Q: What does Meep, on r2SCAN give for Cu2Ni3Se8 (#12) (gap: HSE06, wavelength: 193, period: 100, width: 30, height: 225)?
A: The wire-grid extinction ratio at 193 nm is 46.3 dB and the wire-grid transmittance at 193 nm is 17 %.

Task: estimate the Meep, on r2SCAN with the gap of HSE06 result for sodium monouranate (Na2UO4) (#55).
Answer: wire-grid extinction ratio at 193 nm 14.8 dB and wire-grid transmittance at 193 nm 41 %

Q: What does Meep, on r2SCAN with the gap of HSE06 give for Ca5Ge2N6 (#12)?
A: The wire-grid extinction ratio at 193 nm is 40.5 dB and the wire-grid transmittance at 193 nm is 26 %.

Task: estimate the Meep, on r2SCAN+rVV10 with the gap of HSE06 result for LiAgIn2S4 (#82).
Answer: wire-grid extinction ratio at 193 nm 37.1 dB and wire-grid transmittance at 193 nm 23 %

Q: What does an index that was given by hand give for ZrCoP (Pnma) (gap: HSE06, wavelength: 193, period: 100, width: 30, height: 150) (remark: with an index that was given by hand)?
A: The wire-grid extinction ratio at 193 nm is 22.6 dB, the wire-grid transmittance at 193 nm is 35 %, the film's refractive index n at 193 nm is 1.88 and the film's extinction coefficient k at 193 nm is 2.65.

Q: What does Meep, on r2SCAN with the gap of HSE06 give for ordered Ga0.75Al0.25N (#6)?
A: The wire-grid extinction ratio at 193 nm is 10.8 dB and the wire-grid transmittance at 193 nm is 37 %.

Task: estimate the Meep, on r2SCAN+rVV10 with the gap of G0W0 from r2SCAN result for LiGe3N4 (Pbca) (gap: G0W0, wavelength: 193, period: 100, width: 30, height: 150).
Answer: wire-grid extinction ratio at 193 nm 28.1 dB and wire-grid transmittance at 193 nm 21 %